{"formula": "Pm-3m KZnF3(100) on Cmc21 Rb2Se3(010)", "xc": "r2SCAN+rVV10 with HSE06 band edges", "valence band offset (film relative to the substrate) [eV]": -2.66, "conduction band offset (film relative to the substrate) [eV]": 2.18}